Au₂Cu₉Pd₂Sb₂Zn₃ in P3̄m1 / DFT (r2SCAN) / unit cell volume 255.8 Å³ / number of atoms in the cell 18 / volume per atom 14.21 Å³
CdHgO₂ in R3̄m / hybrid DFT (HSE06) / conventional cell volume (hexagonal axes) 199.6 Å³ / number of formula units Z 3
Ge₂NbTaZr₂ in Immm / DFT (r2SCAN) / volume of the conventional unit cell 223.6 Å³ / number of atoms in the cell 12
Si₁₀Ta₂W₃ in C2/m / DFT (r2SCAN) / volume of the conventional unit cell 414.6 Å³ / number of atoms in the cell 30 / volume per atom 13.82 Å³